{"formula": "NaNi₃₄Zn₂₃GaGe₅", "sg": "Cmmm, #65", "xc": "r²SCAN", "unit cell volume [Å³]": 1491, "number of atoms in the cell": 128}
{"formula": "zinc-blende AlP", "sg": "F-43m, #216", "xc": "PBEsol", "unit cell volume (8 atoms) [Å³]": 163.8}
{"formula": "double perovskite Ca₂LaNbO₆", "xc": "r²SCAN", "unit cell volume (Z = 2) [Å³]": 279.5}
{"formula": "K₂AlInTe₄", "sg": "I-42m, #121", "xc": "r²SCAN", "unit cell volume [Å³]": 544.7, "number of formula units Z": 2}
{"formula": "InAlPAs", "sg": "R3m, #160", "xc": "PBEsol", "unit cell volume (hexagonal axes) [Å³]": 578.2, "number of atoms in the cell": 24, "volume per atom [Å³]": 24.09}
{"formula": "PdCo₂Pt₅Ni₂", "sg": "P2/m, #10", "xc": "HSE06", "unit cell volume (10 atoms) [Å³]": 141.9}
{"formula": "ordered Mg₀.₂Cd₀.₈S", "sg": "I-4m2, #119", "xc": "LDA", "unit cell volume (20 atoms) [Å³]": 480.0}
{"formula": "Ag₃Al", "sg": "I4/mmm, #139", "xc": "PBEsol", "unit cell volume [Å³]": 129.5, "number of formula units Z": 2}
{"formula": "calcium ferrite-type CaAl2O4", "sg": "Pnma", "xc": "r²SCAN", "unit cell volume (28 atoms) [Å³]": 262.6}
{"formula": "Ge₂Ga₂S₅", "sg": "P-3m1, #164", "xc": "rev-vdW-DF2", "unit cell volume (Z = 1) [Å³]": 173.8}
{"formula": "Rb₇Si₂O₇(NO₃)", "sg": "R3, #146", "xc": "r²SCAN", "unit cell volume (hexagonal axes) [Å³]": 1273, "number of formula units Z": 3}
{"formula": "CaPb₂S₃", "sg": "P-3m1, #164", "xc": "SevenNet-0 (machine-learned potential)", "unit cell volume [Å³]": 155.5, "number of atoms in the cell": 6, "volume per atom [Å³]": 25.91}
{"formula": "ordered SrTe₀.₂₅Se₀.₇₅", "sg": "R-3m, #166", "xc": "LDA", "unit cell volume (hexagonal axes) [Å³]": 727.7, "number of atoms in the cell": 24}
{"formula": "ilmenite-type CaSnO₃", "xc": "PBE0", "unit cell volume (hexagonal axes) [Å³]": 400.2, "number of atoms in the cell": 30, "volume per atom [Å³]": 13.34}
{"formula": "Ca₃ScTi₂O₉", "sg": "P-3m1, #164", "xc": "SevenNet-0 (machine-learned potential)", "unit cell volume (15 atoms) [Å³]": 187.9}
{"formula": "MgAl2Si2", "sg": "P-3m1", "xc": "PBEsol", "unit cell volume (Z = 1) [Å³]": 94.17}